| compound | space group | measured | method | remark | result |
|---|---|---|---|---|---|
| Ni3P | No. 82 | heat capacity 87.79 J/(mol K) (298 K) | r2SCAN | - | heat capacity at constant pressure at 300 K 93.2 J/(mol K); specific heat at 300 K 0.450 J/(g K); electrons part of heat capacity 1.6 J/(mol K) |
| FeIn2 | No. 69 | - | PBEsol+DMFT | not the ground state | electronic heat capacity coefficient γ 57.00 mJ/(mol K²) |